First-principles data

With DFT-PBE, we obtain for La2Fe2S5 in P21 a calculated lowest direct bandgap of 0.20 eV.
Calculations on Y9Zr4Rh4Bi13 in Cm with a learned potential, on a structure that the potential relaxed and DFT didn't yield a MLIP-relaxed volume (no DFT relaxation) of 26.95 Å³/atom, a MLIP formation energy (MLIP-relaxed structure, no DFT relaxation) of -0.896 eV/atom and a ΔE_MLIP vs. competing phases (MLIP-relaxed, not DFT-relaxed) of 57 meV per atom.
Calculations on CaZn2As2 in P-3m1 with DFT-PBEsol yield a calculated Eg (direct) of 0.440 eV.
With DFT (r2SCAN), we obtain for Zr3Pt4Ge4 in Immm a D_calc of 11.80 g/cm³, a cohesive energy of 5.90 eV/atom and a total DOS at the Fermi energy of 0.126 per eV per atom.
With DFT (r2SCAN), we obtain for Ca2PtTe2Cl4 in P-3m1 (remark: or more) an effective electron mass mn* in the direction of largest mass of 50 m₀ and a maximum eigenvalue of the hole effective-mass tensor of 50 m₀.
Calculations on Lu2Ni3B6 in Cmmm with DFT (r2SCAN) yield a formation energy from the elements of -0.63 eV/atom.
With MACE-MPA-0+D3(BJ) (machine-learned potential), we obtain for a sheet of rhombohedral ZnIn2S4 in R3m (1 layer) an energy of cleavage of 0.48 J/m^2.
With PBEsol on HSE06 bands+SOC, we obtain for TiSi2C3 in I-4m2 (remark: doubtful) a hole mobility at 300 K averaged over x, y and z of 268.9 cm²/Vs, a hole mobility within the (001) plane at 300 K of 231.6 cm²/Vs, a μh,c (300 K) of 343.6 cm²/Vs, a μh (strain-plane average, 300 K) of 231.6 cm²/Vs and a p-type carrier mobility at 300 K, perpendicular to the plane of applied strain of 343.6 cm²/Vs.
With DFT (r2SCAN), we obtain for Na2ZnCo2O5 in P21/m a D_calc of 5.47 g/cm³, an energy above the lowest-energy combination of other phases of 32 meV per atom and a cohesive energy of 4.29 eV/atom.
Calculations on a sheet of Bi3SbS6 with HSE06@PBE (remark: doubtful) yield an electron affinity of 5.05 eV.
With DFT (r2SCAN), we obtain for K2Pu3O10 in I4/mmm a formation energy from the elements of -2.48 eV/atom.
With DFT (r2SCAN), we obtain for K2PdAs2 in Cmcm a D_calc of 3.92 g/cm³ and an energy above the lowest-energy combination of other phases of -76 meV per atom.
Calculations on NaInTe2 in I-42d with DFT (r2SCAN) yield a formation energy from the elements of -0.75 eV/atom.
With AM05, we obtain for AlN ((0001) biaxial strain, ε∥ = -2.25%, ε⊥ = 0) an electron band mass of 0.31 m₀.
With DFT-PBEsol, we obtain for D019 Ti3Ga in P63/mmc a D_calc of 5.652 g/cm³, a nearest-neighbor distance averaged over all atoms of 2.760 Å, a cell length a of 5.616 Å, a lattice parameter c of 4.590 Å and an average distance d_avg from Ga to the 12 nearest atoms of 2.799 Å. In the lab, Ti3Ga (P63/mmc) shows a = 5.75 Å (Ni3Sn type).
With PET-OMat-S (machine-learned potential), we obtain for a (010)-oriented PdAuSn8 surface in C222 (film 17.3 angstroms in thickness) a specific surface energy of 0.30 J/m^2.
With r²SCAN+U, we obtain for Ac2FeAlO6 in Fm-3m a cell volume per atom of 12.1 Å³/atom.
Calculations on RbPbCl3 in Cmcm with r²SCAN+rVV10 yield a cell volume per atom of 30.6 Å³/atom.
With PET-MAD-S 1.6 (machine-learned potential), we obtain for TaNb2 in Fd-3m a Voigt–Reuss–Hill shear modulus of 39.74 GPa, a VRH-averaged elastic modulus E of 110.3 GPa, an elastic tensor component C11 of 231.4 GPa, an elastic tensor component C12 of 130.9 GPa, an elastic tensor component C44 of 33.95 GPa and a Poisson's ratio (Voigt–Reuss–Hill average) of 0.388.
With PBE+D3(BJ), we obtain for a 2D form of ZrTi2SnTe8 in P2/m (N = 3 layers) an energy of cleavage of 0.56 J/m^2.
Calculations on PtCu2Al in P-3m1 with DFT-PBEsol (remark: without LO-TO splitting) yield a top zone-centre optical mode of 331 cm-1.
Calculations on Al2InN3 in P-3m1 with DFT-PBEsol yield a calculated energy band gap of 2.48 eV.
With MACE-MPA-0+D3(BJ) (machine-learned potential), we obtain for TiO2(B) in C2/m a total energy with respect to the anatase phase of 3.64 meV per atom.
Calculations on TaTiC in P3m1 with PET-OMat-S (machine-learned potential) (remark: doubtful: the cell is unstable against strain in DFT) yield a Voigt–Reuss–Hill shear modulus of 83.44 GPa, a VRH-averaged elastic modulus E of 217.4 GPa, an elastic tensor component C11 of 375.2 GPa, an elastic tensor component C12 of 91.94 GPa, an elastic tensor component C13 of 89.37 GPa and an elastic tensor component C33 of 363.8 GPa.
Calculations on Na4CoS4 in P-421c with DFT (r2SCAN) yield a D_calc of 2.33 g/cm³, an energy above the lowest-energy combination of other phases of 118 meV per atom and a cohesive energy of 3.22 eV/atom.
Calculations on As2O3 in Cc with r²SCAN+rVV10 yield a D_calc of 4.14 g/cm³, an energy above the lowest-energy combination of other phases of 8 meV per atom and a cohesive energy of 4.22 eV/atom. Experimentally, As2O3 (cubic (arsenolite), Fd-3m) has a density of 3890 kg/m³. Experimentally, As2O3 (arsenolite, Fd-3m) has a cohesive energy of 4.1007 eV per atom (0 K).
With DFT (r2SCAN), we obtain for CsCu2Cl3 in Cmcm a magnetization M of 0.00 Bohr magnetons per atom.
With DFT (r2SCAN), we obtain for HfFeGe in Pnma a highest magnetic moment on any atom of 2.44 Bohr magnetons, a saturation magnetization of 0.51 T, an absolute spin polarisation at the Fermi level of 20 % and an energy of the lowest non-ferromagnetic order relative to the ferromagnetic state of 41 meV per magnetic atom.
With DFT (r2SCAN), we obtain for Hf2PS in P-6m2 a calculated energy band gap of 0.00 eV.
Calculations on KHfSe2 in R-3m (wavelength: 633, thickness: 10) with r²SCAN, from the optical spectrum yield a plasma frequency ωp of the free electrons of 3.71 eV.
Calculations on BaNiSn2Bi in I4mm with DFT (r2SCAN) yield a D_calc of 7.93 g/cm³, a cohesive energy of 3.56 eV/atom and a total DOS at the Fermi energy of 0.229 per eV per atom.
Calculations on ZrZnGa2 in P4/mmm with DFT (r2SCAN) yield a cell volume per atom of 16.6 Å³/atom.